Calculated properties

r²SCAN predicts that LaNbO4 (I41/a) has an energy spacing of the two uppermost valence bands of 0.00 eV.

r2SCAN+rVV10 gives WK$_{6}$P$_{4}$ (P6$_{3}$mc, #186) an energy spacing of the two uppermost valence bands of 0.00 eV.

r²SCAN gives SnPbAg$_{2}$F$_{8}$ (P2/m, #10) an energy spacing of the two uppermost valence bands of 0.22 eV.

r2SCAN+rVV10 predicts that ordered K0.5Li0.5AlCl4 (R-3) has an energy spacing of the two uppermost valence bands of 0.00 eV.

r²SCAN gives NbPaBaO$_{6}$ (P$\bar{3}$1c, #163) an energy spacing of the two uppermost valence bands of 0.00 eV.

r²SCAN gives MgNa$_{2}$S$_{2}$ (Ibam, #72) an energy spacing of the two uppermost valence bands of 0.03 eV.

r²SCAN predicts that GaReSi (P4/nmm, #129) has an energy spacing of the two uppermost valence bands of 0.06 eV.

r²SCAN predicts that BaF2 (P63/mmc) has an energy spacing of the two uppermost valence bands of 0.23 eV.

r2SCAN+rVV10 predicts that Ga$_{2}$CuSe$_{3}$Br (Cm, #8) has an energy spacing of the two uppermost valence bands of 0.25 eV.

r2SCAN+rVV10 gives C$_{5}$H$_{8}$F$_{4}$N$_{2}$O (C2/c, #15) an energy spacing of the two uppermost valence bands of 0.00 eV.

r2SCAN+rVV10 predicts that C$_{16}$H$_{15}$N$_{3}$O$_{6}$ (P1, #1) has an energy spacing of the two uppermost valence bands of 0.54 eV.

r2SCAN+rVV10 gives Ba3Ta2S8 (P2/m) an energy spacing of the two uppermost valence bands of 0.06 eV.

r2SCAN+rVV10 gives Y$_{2}$BaS$_{4}$ (Cmcm, #63) an energy spacing of the two uppermost valence bands of 0.00 eV.

r²SCAN gives BeZnSe$_{2}$ (P3m1, #156) an energy spacing of the two uppermost valence bands of 0.00 eV.

r2SCAN+rVV10 gives Bi$_{2}$CaS$_{4}$ (Pnma, #62) an energy spacing of the two uppermost valence bands of 0.03 eV.

r²SCAN predicts that AlBa$_{2}$O$_{3}$F (P4/nmm, #129) has an energy spacing of the two uppermost valence bands of 0.00 eV.